Q: What does HSE06+SOC give for the junction between MgSe and Zn₀.₈₇₅Cd₀.₁₂₅S₀.₂₅Te₀.₇₅, strained to InP (001)?
A: The conduction band offset Ec(Zn₀.₈₇₅Cd₀.₁₂₅S₀.₂₅Te₀.₇₅) − Ec(MgSe) is -0.074 eV, the valence band offset Ev(MgSe) − Ev(Zn₀.₈₇₅Cd₀.₁₂₅S₀.₂₅Te₀.₇₅) is -1.729 eV, the calculated band gap of MgSe is 3.524 eV and the calculated band gap of Zn₀.₈₇₅Cd₀.₁₂₅S₀.₂₅Te₀.₇₅ is 1.721 eV.

Task: estimate the HSE06+SOC result for the junction between In₀.₁₈₇₅Al₀.₅Ga₀.₃₁₂₅Sb and In₀.₀₆₂₅Al₀.₇₅Ga₀.₁₈₇₅Sb, strained to GaSb (001).
Answer: conduction band offset Ec(In₀.₀₆₂₅Al₀.₇₅Ga₀.₁₈₇₅Sb) − Ec(In₀.₁₈₇₅Al₀.₅Ga₀.₃₁₂₅Sb) 0.048 eV, valence band offset Ev(In₀.₁₈₇₅Al₀.₅Ga₀.₃₁₂₅Sb) − Ev(In₀.₀₆₂₅Al₀.₇₅Ga₀.₁₈₇₅Sb) 0.144 eV, calculated band gap of In₀.₁₈₇₅Al₀.₅Ga₀.₃₁₂₅Sb 1.125 eV and calculated band gap of In₀.₀₆₂₅Al₀.₇₅Ga₀.₁₈₇₅Sb 1.317 eV

Task: estimate the HSE06+SOC result for the junction between CdMgS (12.5% Cd) and ZnSe, strained to GaAs (110).
Answer: conduction band offset Ec(ZnSe) − Ec(Cd₀.₁₂₅Mg₀.₈₇₅S) -0.354 eV, valence band offset Ev(Cd₀.₁₂₅Mg₀.₈₇₅S) − Ev(ZnSe) -1.384 eV, calculated band gap of Cd₀.₁₂₅Mg₀.₈₇₅S 4.055 eV and calculated band gap of ZnSe 2.318 eV

Q: What does HSE06+SOC give for Zn0.4375Mg0.5625S0.25Se0.75/Ge on Ge(110) (remark: this method failed a lab check: barrier for electrons)?
A: The conduction band offset Ec(Ge) − Ec(Zn₀.₄₃₇₅Mg₀.₅₆₂₅S₀.₂₅Se₀.₇₅) is -0.225 eV.

Q: What does HSE06+SOC give for the junction between InAlP (50% In) and InGaP (43.75% In), strained to GaAs (001)?
A: The conduction band offset Ec(In₀.₄₃₇₅Ga₀.₅₆₂₅P) − Ec(In₀.₅Al₀.₅P) is 0.035 eV, the valence band offset Ev(In₀.₅Al₀.₅P) − Ev(In₀.₄₃₇₅Ga₀.₅₆₂₅P) is -0.279 eV, the calculated band gap of In₀.₅Al₀.₅P is 2.199 eV and the calculated band gap of In₀.₄₃₇₅Ga₀.₅₆₂₅P is 1.955 eV.

Q: What does HSE06+SOC give for the junction between AlAsP (68.75% P) and AlAsP (6.25% P), strained to GaAs (001)?
A: The conduction band offset Ec(AlAs₀.₉₃₇₅P₀.₀₆₂₅) − Ec(AlAs₀.₃₁₂₅P₀.₆₈₇₅) is 0.298 eV, the valence band offset Ev(AlAs₀.₃₁₂₅P₀.₆₈₇₅) − Ev(AlAs₀.₉₃₇₅P₀.₀₆₂₅) is -0.192 eV, the calculated band gap of AlAs₀.₃₁₂₅P₀.₆₈₇₅ is 1.880 eV and the calculated band gap of AlAs₀.₉₃₇₅P₀.₀₆₂₅ is 1.987 eV.

Task: estimate the HSE06+SOC result for the junction between InAs and In₀.₅Ga₀.₅As₀.₅₆₂₅Sb₀.₄₃₇₅, strained to InAs (110).
Answer: conduction band offset Ec(In₀.₅Ga₀.₅As₀.₅₆₂₅Sb₀.₄₃₇₅) − Ec(InAs) 0.291 eV, valence band offset Ev(InAs) − Ev(In₀.₅Ga₀.₅As₀.₅₆₂₅Sb₀.₄₃₇₅) -0.337 eV, calculated band gap of InAs 0.300 eV and calculated band gap of In₀.₅Ga₀.₅As₀.₅₆₂₅Sb₀.₄₃₇₅ 0.254 eV

Q: What does HSE06+SOC give for MgS0.125Se0.625Te0.25/MgS0.625Se0.1875Te0.1875 on InP(001)?
A: The conduction band offset Ec(MgS₀.₆₂₅Se₀.₁₈₇₅Te₀.₁₈₇₅) − Ec(MgS₀.₁₂₅Se₀.₆₂₅Te₀.₂₅) is 0.046 eV, the calculated band gap of MgS₀.₁₂₅Se₀.₆₂₅Te₀.₂₅ is 2.864 eV and the calculated band gap of MgS₀.₆₂₅Se₀.₁₈₇₅Te₀.₁₈₇₅ is 3.263 eV.